Calculated properties

Ti1 V2 W1 (Fm$\bar{3}$m) by DFT (r2SCAN) -> L* (CIELAB colour) 76, CIELAB a* 0.00, CIELAB yellow-blue coordinate b* 0.00, colour coordinate C* (CIELAB) 0.00
Pd1 Si3 (Pmc2$_{1}$), non-spin-polarized by DFT (r2SCAN) -> average volume per atom 17.8 A^3/atom